DFT results

- hcp cobalt metal: PET-OMat-S (machine-learned potential) total-energy difference E − E_Pm-3n -100.3 meV per atom